Computed values

Compound & Space group & Case & Theory & Remark & Result \\
\hline
Mg$_{2}$PdAgAu$_{4}$ & P4/mmm & - & r²SCAN & - & imaginary part of the interband dielectric function at 3 eV 7.9; imaginary part of the interband dielectric function at 5 eV 4.7 \\
Pt2In3 & P-3m1 & - & GGA-PBEsol & - & calculated electronic band gap 0.00 eV \\
Ga$_{4}$Si$_{2}$SeS & I$\bar{4}$ & - & HSE & - & θ$_{D}$ from elastic constants 360.4 K \\
Sr3GeO & Pnma & Ge on O's site, in the growth that favours it most & r2SCAN+rVV10 with HSE06 band edges & further charges may be stable & defect formation enthalpy with the Fermi energy at midgap 3.46 eV \\
BiMg$_{2}$O$_{4}$ & Fd$\bar{3}$m & - & r²SCAN & - & net magnetization 0.00 μ_B/atom \\
Al$_{3}$BN$_{4}$ & P$\bar{4}$3m & - & r²SCAN & - & volume per atom 9.2 Å3/atom \\
ML MoSSe (S side down) in contact with RuO$_{2}$(110) & - & - & r2SCAN+rVV10 & - & unrelaxed W$_{sep}$ 0.414 J/m2; interfacial spacing 2.34 Å; work function Φ of the contact 5.46 eV; ΔE$_{vac}$ on adding the sheet -0.758 eV \\
MgMo$_{2}$O$_{4}$ & Fd$\bar{3}$m & - & r2SCAN+U & - & bulk modulus 158 GPa \\
AlBiSe3 & C2/m & - & HSE06+D3(BJ) & - & calculated E$_{g}$ (direct) 1.717 eV \\
Li2Cr2Si4O11 & P-1 & - & r2SCAN+U & - & enthalpy of formation -2.74 eV/atom \\
YCuSb$_{2}$ & P4/nmm & - & r²SCAN & - & Fermi-surface rms of the electron group velocity 0.85 ×10⁶ m/s; ω$_{log}$ 10 meV; coupling-weighted RMS phonon energy 13 meV; product λ⟨ω²⟩ of electron-phonon coupling strength and mean-square phonon energy 75 meV²; median phonon energy weighted by α²F(ω)/ω 13 meV; maximum phonon energy 22 meV \\
Li$_{3}$UN$_{3}$ & P$\bar{3}$1m & - & HSE & - & net magnetization 0.00 μ_B/atom \\
MnGe$_{4}$Se$_{5}$ & I4 & - & PBEsol+DMFT & - & max. long-lived d moment (PM state) 4.760 μB; largest instantaneous d-shell magnetic moment 4.787 μB \\
V(110) on top of WC(10$\bar{1}$0) & - & - & r2SCAN+rVV10 & - & ideal work of separation (W$_{sep}$) 7.07 J/m2; shortest distance across the interface 1.87 Å; contact potential across the interface -0.473 eV \\
Tl$_{3}$AsSeS$_{2}$ & Cm & - & HSE & - & calculated E$_{g}$ (direct) 1.464 eV \\
Ba$_{5}$Pt$_{2}$O$_{9}$ & P321 & O vacancy defect, Wyckoff site 6g, x = 0.18, y = 0.49, z = 0.47 & DD-RSH-CAM & further charges may be stable & (1+/0) CTL above the VBM 1.49 eV; (1+/0) CTL below the CBM 3.55 eV \\
sodium gallate & I$\bar{4}$2d & -1% isotropic strain within the (100) plane & GGA-PBEsol & - & lowest zone-center optical phonon frequency (negative if imaginary) 145.2 1/cm; average ε$_{∞}$ 3.201; zero-frequency electronic refractive index (directional average) 1.789 \\
RaCO3 & Pnma & - & r²SCAN & - & electron m* (∥ c) 0.69 m0; effective mass of electrons along the crystallographic b axis 0.84 m0; electron effective mass m$_{e}$* along the a direction 1.1 m0 \\
NbCoAs & Pnma & dilute Al impurity & r²SCAN & it replaces As; with a chemical potential of -1.25 eV for the replaced atom & heat of solution with respect to the pure elemental solute -0.89 eV \\
Li$_{3}$CrO$_{4}$Cl & P4/nmm & - & r²SCAN & - & ab-plane effective electron mass 2.9 m0 \\
Cd$_{3}$Pt$_{4}$Al & I4/mmm & - & r²SCAN & - & volume per atom 16.4 Å3/atom \\
RbKHgGe & Ama2 & - & G0W0 from r2SCAN & - & onset energy of fast electron-initiated impact ionization (G0W0) 2.4 eV; calculated G0W0 band gap used for the impact ionization rates 0.64 eV; G0W0 onset energy for rapid impact ionization by hot holes 1.4 eV; G0W0 electron lifetime at 15 eV above the CBM 0.36 fs \\
V2Mo2Fe2Si5 & Ibam & - & r²SCAN & - & elastic shear modulus 119 GPa; modulus of elasticity 299 GPa \\
Mn$_{2}$BiSb & P4mm & - & r²SCAN & - & magnetic polarization (J = μ_0M) from r2SCAN 0.00 T \\